Calculated properties

Within r²SCAN+rVV10 shifted to the HSE06 gap, tetragonal Tl2SnCl2F2 (space group I4/mmm, tetragonal) is found to have a calculated E_onset − Eg of 0.33 eV, a direct optical absorption onset E_onset at 10 μm⁻¹ of 2.83 eV, a direct contribution to the absorption coefficient at 589 nm of 0.00 per μm and a maximum theoretical PV efficiency for a 0.5-micrometer-thick absorber (direct absorption only) of 7.9 %.
Within r²SCAN+rVV10, ZrW2(111) on a V3S(101) substrate is found to have a work per unit area to separate the interface into two free surfaces of 4.96 J m⁻², a shortest distance across the interface of 2.35 Å and a Φ(ZrW2) − Φ(V3S) of 0.96 eV.
cristobalite-type boron arsenate was studied in PBEsol, with HSE06's band energies, where its percentage of n-type resistivity due to acoustic-phonon scattering, rounded to the nearest 5% equals 15 %, its electron momentum scattering time equals 30 fs, its electron mobility μe along the most favorable axis, from full electron–phonon matrix elements equals 83 cm² V⁻¹ s⁻¹, its magnitude of the thermoelectric power α for electron doping of 10¹⁸ cm⁻³ within that model equals 390 μV K⁻¹, its conduction-band density-of-states mass from the HSE06 band structure equals 0.64 m0 and its basal-plane electron mobility (tetragonal, trigonal or hexagonal crystal) equals 81 cm² V⁻¹ s⁻¹.
Within r²SCAN+rVV10 with HSE06 band edges, WN(10-10) on a Ge3N4(10-10) substrate (remark: this method failed a lab check: a barrier's change between two metals on one substrate) is found to have a φBn of 1.72 eV and a φBp of 2.10 eV.
trigonal Zr4Mn7Be (space group P-3m1, trigonal) was studied in r²SCAN, where its bulk modulus B equals 78 GPa.
Within r²SCAN, Ca2ScTaO6 (space group P21/c) (at 600 K) is found to have a frequency at 50% cumulative lattice thermal conductivity of 72 cm^-1 and a frequency at 90% cumulative lattice thermal conductivity of 269 cm^-1.
A zirconium substitutional on silicon (Zr(Si)) in 4H-silicon carbide (space group P6_3mc, hexagonal) (2a site at x = 0, y = 0, z = 0, growth conditions giving the lowest defect formation energy) was studied in r²SCAN with HSE06 band edges, where its energy of defect formation with the Fermi level at the gap centre equals 3.26 eV.
Mg2AuGa8 (space group P4/mmm) was studied in r²SCAN (remark: metallic, and in good metals electrons carry most of the heat), where its B/G equals 10.1, its longitudinal speed of sound equals 3.26 km s⁻¹, its transverse wave speed cT equals 0.97 km s⁻¹, its Debye-averaged speed of sound equals 1.10 km s⁻¹, its Debye temperature equals 125 K and its amorphous limit of the lattice thermal conductivity equals 0.42 W m⁻¹ K⁻¹.
monoclinic Sn6S5 (space group C2/m, monoclinic) (keeping the Pb6S5 lattice) was studied in GGA-PBEsol, where its calculated VBM–CBM gap equals 0.0 eV.
Within r²SCAN+rVV10, 119Sn Mössbauer spectroscopy of rhombohedral LiSn3I8 (space group R-3m, rhombohedral) is found to have an isomeric shift of Sn referred to CaSnO3 or SnO2 of 3.70 mm/s, a QS(Sn) of -0.32 mm/s and an EFG asymmetry parameter η at the Sn site of 0.11.
Within r²SCAN with HSE06 band edges, a chlorine substitutional on oxygen (Cl(O)) in monoclinic CaBi2O4 (space group C2/m, monoclinic) (4i site at (0.37, 0, 0.04)) (remark: further charges may be stable) is found to have a zero-phonon transition energy for hole capture by the q = 0 defect of 2.62 eV, a lattice relaxation energy for hole capture by the 0 charge state of 1.29 eV, an average phonon energy ⟨ħω⟩ for hole trapping at a defect of charge 0 of 38 meV, a Huang–Rhys factor (lower bound) for hole capture in the 0 charge state of 33.6, a classical barrier ΔEb for non-radiative hole capture in the 0 charge state of 0.35 eV and an Eem (radiative h⁺ capture, initial charge 0) of 1.33 eV.
monoclinic Sr2Mn2SnO8 (space group C2/m, monoclinic) was studied in r²SCAN+U, where its F_vib including zero-point energy at 50 K equals 67 meV atom⁻¹, its F_vib including zero-point energy at 100 K equals 66 meV atom⁻¹, its F_vib including zero-point energy at 200 K equals 58 meV atom⁻¹, its F_vib including zero-point energy at 298 K equals 43 meV atom⁻¹, its F_vib including zero-point energy at 600 K equals -40 meV atom⁻¹ and its F_vib including zero-point energy at 1000 K equals -206 meV atom⁻¹.
Within r²SCAN+rVV10, orthorhombic RbGd2CuSe4 (space group Cmcm, orthorhombic) is found to have a magnitude of the Gd quadrupole coupling constant of 53.3 MHz, a max. NQR freq. (Gd) of 26.7 MHz, a copper electric field gradient (Vzz) of -2.44 ×10²¹ V/m², an EFG asymmetry parameter η at the Cu site of 0.90, a magnitude of the Cu quadrupole coupling constant of 13.0 MHz and a max. NQR freq. (Cu) of 7.32 MHz.
monoclinic Cs2VSeS2 (space group C2/m, monoclinic) was studied in r²SCAN+rVV10 shifted to the HSE06 gap, where its zero-frequency electronic refractive index equals 2.11, its ion-clamped dielectric constant equals 4.44, its refractive index at a wavelength of 589 nm equals 2.28, its long-wavelength Δn equals 0.303, its birefringence value (Δn) at λ = 589 nm equals 0.474 and its direct optical absorption onset E_onset at 1 μm⁻¹ equals 2.19 eV.
tetragonal BaSiN2 (space group I-42d, tetragonal) (+0.8% isotropic strain within the (110) plane) was studied in PET-OMat-S (machine-learned potential), where its softest optical mode frequency at q = 0 (negative if unstable) equals 89.85 cm^-1.
the GaPSb (Sb content 81.25%)/CdSSe (Se content 56.25%) heterojunction, pseudomorphic on CdS0.4375Se0.5625(110) was studied in HSE06 + spin-orbit coupling, where its valence band offset Ev(GaP0.1875Sb0.8125) − Ev(CdS0.4375Se0.5625) equals 1.571 eV, its calculated Eg(GaP0.1875Sb0.8125) equals 0.658 eV and its calculated Eg(CdS0.4375Se0.5625) equals 1.639 eV.
Within r²SCAN, CoNi (space group Pnma) is found to have a CIELAB lightness of 87, an a* value of 0.00, a b* value of 1 and a metric chroma C*ab of 1.
orthorhombic SrNpO3 (space group Imma, orthorhombic) was studied in r²SCAN+U, where its net magnetic moment μ equals 0.0 μ_B/atom.
monoclinic NbRu2P12 (space group C2/c, monoclinic) was studied in r²SCAN, where its modulus of rigidity equals 107 GPa, its tensile modulus equals 258 GPa, its Poisson's ratio equals 0.20, its calculated density equals 4.73 g/cm^3 and its bulk modulus B equals 143 GPa.
Within HSE06 + spin-orbit coupling, electrons in RuSi4P4 (space group P1) is found to have a maximum PF/τ at 300 K of 11 ×10¹⁰ W/(m K² s), a maximum PF/τ at 600 K of 35 ×10¹⁰ W/(m K² s) and a maximum PF/τ at 900 K of 64 ×10¹⁰ W/(m K² s).
Within r²SCAN, monoclinic Ca2InRhO6 (space group P2_1/c, monoclinic) is found to have a B/G of 2.30, a longitudinal speed of sound of 6.79 km s⁻¹, a transverse wave speed cT of 3.56 km s⁻¹, a Debye-averaged speed of sound of 3.98 km s⁻¹, a Debye temperature of 516 K and an amorphous limit of the lattice thermal conductivity of 1.5 W m⁻¹ K⁻¹.
Within r²SCAN, BaZr4(PO4)6 (space group R-3) is found to have a phonon cutoff frequency of 1238 cm^-1, a highest long-wavelength LO phonon frequency ωLO of 1236 cm^-1, an average phonon wavenumber of 483 cm^-1, a Debye temperature from the mean phonon frequency of 926 K, a largest frequency gap in the phonon band structure of 332 cm^-1 and a zero-point energy of 89.8 meV atom⁻¹.
tetragonal HfNbBi2 (space group P4mm, tetragonal) was studied in phonons alone in r²SCAN, at 300 K, where its electronic mean free path ℓ at T = 300 K calculated with r²SCAN equals 17.9 nm.
monoclinic CsLiPuBr5 (space group C2/c, monoclinic) was studied in r²SCAN+rVV10, where its VB effective density of states at 300 K equals 1.2e+21 cm⁻³, its E(VB) − E(VB−1) in the spin channel of the valence-band maximum equals 0.00 eV and its energy separation between the spin-up and spin-down valence-band maxima equals 1.78 eV.
YZnSi (space group I41md) was studied in GGA-PBEsol, where its C33 equals 216.0 GPa, its C44 equals 67.57 GPa, its direction-averaged Drude plasma frequency equals 4.216 eV, its intraband plasma frequency ωp (E ∥ ab) equals 4.215 eV, its ħω_p,c equals 4.218 eV and its product of resistivity and electron mean free path, averaged over directions equals 15.92 10⁻¹⁶ Ω m².
hexagonal LaPd2In3 (space group P6/mmm, hexagonal) was studied in r²SCAN, where its ε2^inter(0.5 eV) equals 15, its ε2^inter(0.75 eV) equals 12, its ε2^inter(1 eV) equals 14, its ε2^inter(1.25 eV) equals 13, its ε2^inter(1.5 eV) equals 21 and its ε2^inter(2 eV) equals 11.
tetragonal Sr2Ag3Al4Sn (space group P-4m2, tetragonal) was studied in r²SCAN, where its bare plasma frequency ωpl equals 4.83 eV, its vF,rms equals 7.27 ×10⁵ m/s, its ρ0λ product equals 15.7 ×10⁻¹⁶ Ω m², its min. plasma freq. equals 3.74 eV, its Drude plasma energy (maximum over directions) equals 5.29 eV and its product of resistivity and electron mean free path along the most favourable axis equals 13.1 ×10⁻¹⁶ Ω m².
Ca2GaGeN (space group P21/m) (at 300 K) was studied in r²SCAN, where its κph equals 3.6 W m⁻¹ K⁻¹, its isotopically pure lattice thermal conductivity equals 3.7 W m⁻¹ K⁻¹, its κL at 100 nm grain size equals 2.3 W m⁻¹ K⁻¹, its lattice contribution to the thermal diffusivity equals 2.0 mm²/s, its isochoric volumetric heat capacity equals 1.84 MJ/(m³ K) and its anharmonic phonon linewidth as a percentage of phonon frequency (weighted by heat capacity) equals 2.3.
Within r²SCAN, tetragonal Zr2Cu2In (space group P4/mbm, tetragonal) is found to have an ε2^inter(0.5 eV) of 31, an ε2^inter(0.75 eV) of 32, an ε2^inter(1 eV) of 42, an ε2^inter(1.25 eV) of 31, an ε2^inter(1.5 eV) of 22 and an ε2^inter(2 eV) of 25.
Within MS2, trigonal MoSn3Se8 (space group P3m1, trigonal) (remark: doubtful: it includes the strain energy of another functional's geometry) is found to have an enthalpy of formation of -0.3 eV per atom.
Within r²SCAN, rhombohedral ordered MgS0.5Te0.5 (space group R3m, rhombohedral) is found to have a softest optical mode frequency at q = 0 (negative if unstable) of 31.44 cm^-1.
a triclinic Cu2ZnSnTe2Se2(01-1) slab (space group P1, triclinic) was studied in r²SCAN+rVV10 (remark: may be polar), where its surface energy γ equals 0.5 J m⁻².